With r²SCAN, we obtain for Ca₄Pd₃Ag (space group Im3̄m) a formation energy from the elements of -0.57 eV per atom.
Calculations on yttrium niobate (space group I4₁/amd) with PBEsol yield a formation energy from the elements of -3.18 eV per atom.
Calculations on mercury(II) molybdate (space group C2/c) with HSE06 yield a formation energy from the elements of -1.41 eV per atom.
In experiments on USi2 (I41/amd), the formation enthalpy is -129.7 kJ/mol (tetragonal, 298 K). Calculations on uranium disilicide (space group I4₁/amd) with B3LYP yield a formation energy from the elements of -0.45 eV per atom.
Calculations on Sr4As2HBr (space group R-3m) with rSCAN yield a formation energy from the elements of -1.42 eV per atom.
Calculations on RbKNaSb (space group P6̄m2) with r²SCAN yield a formation energy from the elements of -0.56 eV per atom.
Calculations on YMgLa₂ (space group Fm3̄m) with HSE06 yield a formation energy from the elements of -0.01 eV per atom.
Calculations on CoIrSi (space group Pnma) with r²SCAN yield a formation energy from the elements of -0.46 eV per atom.
Calculations on Nb₅MoC₆ (space group P6̄2m) with OFR2 yield a formation energy from the elements of -0.28 eV per atom.
With r2SCAN+rVV10+SOC, we obtain for Hf3Cu2Ag (space group Cmm2) (remark: doubtful: it includes the strain energy of another functional's geometry) a formation energy from the elements of -0.12 eV per atom.
Measurements on CuWO4 (P-1) find a formation enthalpy of -1105 kJ/mol (298 K). Calculations on triclinic copper tungstate with r2SCAN+D3 yield a formation energy from the elements of -1.79 eV per atom.
With r²SCAN, we obtain for TaNb₂AlB₈ (space group P6/mmm) a formation energy from the elements of -0.56 eV per atom.
Calculations on Y₄Al (space group I4/m) with r²SCAN yield a formation energy from the elements of -0.17 eV per atom.
With r2SCAN+rVV10, we obtain for Cr2RuS5 (space group P-1) a formation energy from the elements of -0.89 eV per atom.
Calculations on Sc12Fe6In (space group Im-3) with r²SCAN yield a formation energy from the elements of -0.06 eV per atom.
With r²SCAN, we obtain for MnFeGa₂ (space group P4/mmm) a formation energy from the elements of -0.18 eV per atom.
With r2SCAN+rVV10, we obtain for KZr₅Te₁₀ (space group P1̄) a formation energy from the elements of -1.07 eV per atom.
With HSE06, we obtain for erbium hafnate pyrochlore a formation energy from the elements of -3.67 eV per atom.
Calculations on CsSnH (space group Ama2) with HSE06 yield a formation energy from the elements of -0.20 eV per atom.
With r²SCAN, we obtain for Ni₅InSe₈ (space group F4̄3m) a formation energy from the elements of -0.37 eV per atom.
With WC, we obtain for Cu2HfAs2 (space group P-3m1) a formation energy from the elements of -0.36 eV per atom.
Calculations on TiTa₂Nb₅ (space group I4/mmm) with mBEEF yield a formation energy from the elements of 0.01 eV per atom.
With r²SCAN, we obtain for BaSn2F6 (space group C2/c) a formation energy from the elements of -3.00 eV per atom.
With r²SCAN, we obtain for CrFe₄Al₃ (space group P4/mmm) a formation energy from the elements of -0.07 eV per atom.
Calculations on ZrTi4Cu (space group P4/mmm) with r²SCAN yield a formation energy from the elements of 0.00 eV per atom.
Calculations on Ru₇Rh (space group Fm3̄m) with PET-OMat-S (machine-learned potential) yield a formation energy from the elements of 0.10 eV per atom.
With r²SCAN, we obtain for Au₂HfAl (space group Fm3̄m) a formation energy from the elements of -0.54 eV per atom.
With PET-MAD-S 1.6 (machine-learned potential), we obtain for CsRbCaI₄ (space group I4mm) a formation energy from the elements of -1.94 eV per atom.
With r²SCAN, we obtain for KBaTiNbO₆ (space group Pm) a formation energy from the elements of -3.09 eV per atom.
With r2SCAN+rVV10, we obtain for K₂GeH₆ (space group Fm3̄m) a formation energy from the elements of -0.10 eV per atom.
Calculations on Ag₇Cu (space group C2/m) with SevenNet-0 (machine-learned potential) yield a formation energy from the elements of 0.04 eV per atom.
Calculations on YCu₄Ga (space group Cmmm) with r²SCAN yield a formation energy from the elements of -0.32 eV per atom.